Cu2HgO4 [I41/a] was studied in r2SCAN meta-GGA, where its conventional cell volume equals 310.2 Å³, its number of formula units Z equals 4 and its volume per atom equals 11.08 Å³.

chalcopyrite cadmium silicon arsenide was studied in DFT-LDA, where its conventional cell volume equals 368.3 Å³ and its number of atoms in the cell equals 16.